{"compound": "rock-salt SnAs", "space_group": "Fm-3m", "system": "+2% uniaxial strain along [001], other dimensions held", "method": "r²SCAN", "density of states N(E) averaged over approximately E_F ± 0.2 eV [states/eV per atom]": 0.313, "mean Fermi velocity ⟨v_F⟩ [10⁵ m/s]": 14.89, "Drude plasma energy ħω_p averaged over directions [eV]": 8.693, "intraband plasma frequency ω_p (E ∥ ab) [eV]": 8.790, "Drude plasma energy ħω_p along the c axis [eV]": 8.495, "direction-averaged resistivity scaling figure of merit (ρ_0λ) [10⁻¹⁶ Ω m²]": 9.687}
{"compound": "Ag", "space_group": "Fm-3m", "method": "PBEsol", "density of states N(E) averaged over approximately E_F ± 0.2 eV [states/eV per atom]": 0.263, "mean Fermi velocity ⟨v_F⟩ [10⁵ m/s]": 14.16, "Drude plasma energy ħω_p averaged over directions [eV]": 9.208, "direction-averaged resistivity scaling figure of merit (ρ_0λ) [10⁻¹⁶ Ω m²]": 8.337, "experiment": "plasma energy = 9 eV"}
{"compound": "α-Sn", "space_group": "Fd-3m", "system": "+2% uniaxial strain along [111], other dimensions held", "method": "PBEsol", "density of states N(E) averaged over approximately E_F ± 0.2 eV [states/eV per atom]": 0.082, "ΔE vs. the undeformed cell [meV/atom]": 2.957, "σ (uniaxial, tension positive) [GPa]": 1.385}
{"compound": "vanadium dioxide (VO2)", "system": "(100) film, around 11 angstroms thick, outermost oxygen swapped out for selenium", "method": "LDA", "density of states N(E) averaged over approximately E_F ± 0.2 eV [states/eV per atom]": 0.658, "spin polarization around the Fermi energy [%]": 23.15}
{"compound": "rock-salt yttrium monoselenide", "system": "+2% biaxial strain in (001), no Poisson relaxation", "method": "r²SCAN", "density of states N(E) averaged over approximately E_F ± 0.2 eV [states/eV per atom]": 0.510, "mean Fermi velocity ⟨v_F⟩ [10⁵ m/s]": 8.219, "Drude plasma energy ħω_p averaged over directions [eV]": 6.251, "intraband plasma frequency ω_p (E ∥ ab) [eV]": 6.194, "Drude plasma energy ħω_p along the c axis [eV]": 6.362, "direction-averaged resistivity scaling figure of merit (ρ_0λ) [10⁻¹⁶ Ω m²]": 11.04}
{"compound": "HfTi3N4", "space_group": "P4/mmm", "method": "PBE+SOC", "density of states N(E) averaged over approximately E_F ± 0.2 eV [states/eV per atom]": 0.407}
{"compound": "iron(II) bromide (FeBr2)", "system": "sheet", "method": "LDA", "density of states N(E) averaged over approximately E_F ± 0.2 eV [states/eV per atom]": 1.022, "spin polarization around the Fermi energy [%]": -100, "highest spin magnetic moment among all atomic sites [μ_B]": 3.443}
{"compound": "LaAuSb2", "space_group": "P4/nmm", "method": "PBEsol", "remark": "doubtful: the k-mesh, or the interpolation on it, may be too coarse", "density of states N(E) averaged over approximately E_F ± 0.2 eV [states/eV per atom]": 0.297}
{"compound": "C54-titanium disilicide", "system": "+2% biaxial strain in (001), no Poisson relaxation", "method": "PW91", "density of states N(E) averaged over approximately E_F ± 0.2 eV [states/eV per atom]": 0.366}
{"compound": "L12 ScGa3", "space_group": "Pm-3m", "system": "-1.5% biaxial strain in the (111) plane", "method": "PBEsol", "density of states N(E) averaged over approximately E_F ± 0.2 eV [states/eV per atom]": 0.425, "Drude plasma energy ħω_p averaged over directions [eV]": 6.859, "intraband plasma frequency ω_p (E ∥ ab) [eV]": 6.777, "Drude plasma energy ħω_p along the c axis [eV]": 7.022, "direction-averaged resistivity scaling figure of merit (ρ_0λ) [10⁻¹⁶ Ω m²]": 9.353, "ρλ figure of merit for basal-plane transport [10⁻¹⁶ Ω m²]": 9.582}
{"compound": "LiAuGe", "space_group": "P63/mmc", "method": "PBEsol", "density of states N(E) averaged over approximately E_F ± 0.2 eV [states/eV per atom]": 0.280, "Voigt–Reuss–Hill shear modulus [GPa]": 23.48, "Young's modulus (Voigt–Reuss–Hill average) [GPa]": 64.07, "Drude plasma energy ħω_p averaged over directions [eV]": 6.543, "intraband plasma frequency ω_p (E ∥ ab) [eV]": 5.777, "Drude plasma energy ħω_p along the c axis [eV]": 7.855}
{"compound": "tricopper antimonide (Cu3Sb)", "space_group": "Fm-3m", "method": "LDA", "density of states N(E) averaged over approximately E_F ± 0.2 eV [states/eV per atom]": 0.314, "mean Fermi velocity ⟨v_F⟩ [10⁵ m/s]": 6.642}